When Ag3BiTe3 in R-3 is calculated with r2SCAN+rVV10, the energy above hull is 35 meV/atom, the cohesive energy is 2.91 eV/atom, the density is 7.80 g/cm³ and the formation energy with spin-orbit coupling is -0.082 eV/atom.

Experiment gives ZnCu2SiSe4 (orthorhombic wurtz-stannite, Pmn21) a density of 5.25 g/cm³ (calculated from X-ray cell). When stannite-type ZnCu2SiSe4 is calculated with r2SCAN meta-GGA, the energy above hull is 6 meV/atom, the cohesive energy is 3.49 eV/atom and the density is 5.27 g/cm³.

When ordered Sr0.75Ca0.25Te in Cmmm is calculated with r2SCAN+rVV10, the energy above hull is 8 meV/atom, the cohesive energy is 4.26 eV/atom, the density is 4.72 g/cm³ and the formation energy with spin-orbit coupling is -1.995 eV/atom.

When SnCo2RbCl8 in R-3 is calculated with r2SCAN+U+rVV10, the energy above hull is 127 meV/atom, the density is 3.22 g/cm³ and the formation energy with spin-orbit coupling is -1.203 eV/atom.

We ran r2SCAN+rVV10 on Ba8P3NI4 in R-3m and found that its energy above hull is 32 meV/atom, its cohesive energy is 4.02 eV/atom, its density is 4.70 g/cm³ and its formation energy with spin-orbit coupling is -1.573 eV/atom.

When RbFrSO4 in P3m1 is calculated with r2SCAN meta-GGA, the energy above hull is 23 meV/atom, the density is 4.77 g/cm³ and the formation energy with spin-orbit coupling is -1.990 eV/atom.

When Fe3RbP3O8F6 in C2/c is calculated with r2SCAN+U, the energy above hull is 1 meV/atom and the density is 3.39 g/cm³.

When Ti4Rb2O9 in C2/m is calculated with r2SCAN meta-GGA, the energy above hull is 0.0 meV/atom, the cohesive energy is 6.16 eV/atom and the density is 4.01 g/cm³.

We ran r2SCAN meta-GGA on GaScO3 in P6_3cm and found that its energy above hull is 0.0 meV/atom, its cohesive energy is 6.05 eV/atom and its density is 4.97 g/cm³.

We ran r2SCAN meta-GGA on AcAgSe2O8 in P-1 and found that its energy above hull is 0.0 meV/atom, its cohesive energy is 4.28 eV/atom, its density is 5.90 g/cm³ and its formation energy with spin-orbit coupling is -1.425 eV/atom.

We ran r2SCAN+rVV10 on vacancy-ordered double perovskite PtCs2Br6 in Fm-3m and found that its energy above hull is 0.0 meV/atom, its cohesive energy is 3.08 eV/atom, its density is 5.26 g/cm³ and its formation energy with spin-orbit coupling is -1.232 eV/atom.

When NpUBr6 in C2/m is calculated with r2SCAN+rVV10, the energy above hull is 106 meV/atom, the cohesive energy is 4.23 eV/atom, the density is 5.47 g/cm³ and the formation energy with spin-orbit coupling is -1.704 eV/atom.

We ran r2SCAN+rVV10 on Cs2AuF in Pnma and found that its energy above hull is 61 meV/atom, its cohesive energy is 3.12 eV/atom, its density is 5.85 g/cm³ and its formation energy with spin-orbit coupling is -1.526 eV/atom.

We ran r2SCAN+rVV10 on PuNp3Rb4Se8 in R-3m and found that its energy above hull is 0.0 meV/atom, its cohesive energy is 4.52 eV/atom, its density is 6.27 g/cm³ and its formation energy with spin-orbit coupling is -1.763 eV/atom.

When Mo2PrCsO8 in Pccm is calculated with r2SCAN meta-GGA (remark: 4f levels left out), the energy above hull is 0.0 meV/atom and the density is 4.77 g/cm³.

When Sr3GeSe4 in Pmm2 is calculated with r2SCAN+rVV10, the energy above hull is 69 meV/atom, the cohesive energy is 4.38 eV/atom and the density is 4.66 g/cm³.